First-principles data

HfZrIn6 (I4mm), 1 + 1 superlattice
functional: AM05
DOS within ~0.4 eV of E_F: 0.319 states/eV per atom

Al5N4As (Cm), In_Al defect (next to 4 N), 1 out of 15
functional: r2SCAN+SOC
DOS within ~0.4 eV of E_F: 0.089 states/eV per atom

SnGe7 (Pm), V_Sn^{×} defect (site 1 of 2), 32-atom simulation cell
functional: HISS
DOS within ~0.4 eV of E_F: 0.108 states/eV per atom

HfPd3Te2Se6 (P1)
functional: r2SCAN
DOS within ~0.4 eV of E_F: 0.318 states/eV per atom

Fe3CoS4 (I-42m)
functional: LDA
DOS within ~0.4 eV of E_F: 0.418 states/eV per atom
mixing enthalpy with respect to P4/nmm FeS and P4/nmm CoS: -38.19 meV atom⁻¹

Cu5Co7 (P3m1)
functional: LDA
DOS within ~0.4 eV of E_F: 0.960 states/eV per atom
spin polarization near the Fermi level: -45.54 %
max. atomic spin moment m_s: 1.540 μ_B

Ta3Ga3B (Imm2)
functional: PBEsol
DOS within ~0.4 eV of E_F: 0.358 states/eV per atom
maximum zone-centre vibrational frequency of the computational cell: 639.3 cm-1

LaPdAgSn2 (P4/nmm), V_Sn^{×} defect (4-fold site), 30-atom simulation cell
functional: HSE06
DOS within ~0.4 eV of E_F: 0.377 states/eV per atom

Nb3Si2 (P4/mbm), Zn substituting for Nb (6-fold site), 1 in 18
functional: PBEsol
DOS within ~0.4 eV of E_F: 0.519 states/eV per atom

NbPdSi (Pnma), under uniaxial strain of +2% in the [100] direction, other dimensions fixed
functional: HISS
DOS within ~0.4 eV of E_F: 0.392 states/eV per atom
elastic strain energy: 5.668 meV atom⁻¹
uniaxial stress σ (positive in tension): 5.957 GPa

Cu3ZnTe4 (P-43m)
functional: BEEF-vdW
DOS within ~0.4 eV of E_F: 0.600 states/eV per atom

MgSc6Ir5 (C2/m)
functional: BEEF-vdW
DOS within ~0.4 eV of E_F: 0.389 states/eV per atom

TaCrP (P31m), O_i^{×} defect, 27-atom simulation cell
functional: PBEsol
DOS within ~0.4 eV of E_F: 0.556 states/eV per atom
M_tot per cell: 0.000 μ_B
max. atomic spin moment m_s: 0.000 μ_B

Cu2GeS3 (Imm2), Be_Ge defect, 1 out of 5
functional: r2SCAN
DOS within ~0.4 eV of E_F: 0.301 states/eV per atom

HfTiNiW3 (R3m)
functional: LDA
DOS within ~0.4 eV of E_F: 1.081 states/eV per atom

NbPt2 (Immm)
functional: MS1
DOS within ~0.4 eV of E_F: 0.528 states/eV per atom